First-principles data

When TlHP2O6 (P-1) is calculated with r²SCAN, the intralayer electron effective mass is 0.96 m_0, the electron density-of-states effective mass is 1.6 m_0, the conduction band effective density of states Nc at 300 K is 5e+19 per cm³, the gap to the next-higher conduction band is 0.59 eV, the hole effective mass is 3.0 m_0 and the in-plane mh* is 2.1 m_0.
When C12H8CdN10S2 (Aea2, No. 41) is calculated with r2SCAN+rVV10, the intralayer electron effective mass is 1.8 m_0, the electron density-of-states effective mass is 3.3 m_0, the conduction band effective density of states Nc at 300 K is 1.5e+20 per cm³, the gap to the next-higher conduction band is 0.15 eV, the hole effective mass is 13 m_0 and the in-plane mh* is 8.9 m_0.
When C6H8Cu2I2N2 (P-1, No. 2) is calculated with r2SCAN+rVV10, the intralayer electron effective mass is 17 m_0, the electron density-of-states effective mass is 11 m_0, the conduction band effective density of states Nc at 300 K is 9e+20 per cm³, the gap to the next-higher conduction band is 0.09 eV, the hole effective mass is 6.2 m_0 and the in-plane mh* is 5.4 m_0.
We ran r²SCAN on Au2F5 (C2/c, No. 15) and found that its intralayer electron effective mass is 0.71 m_0, its electron density-of-states effective mass is 4.5 m_0, its conduction band effective density of states Nc at 300 K is 2.4e+20 per cm³, its ΔE to next CB (same spin) is 0.00 eV, its hole effective mass is 3.2 m_0 and its in-plane mh* is 4.0 m_0.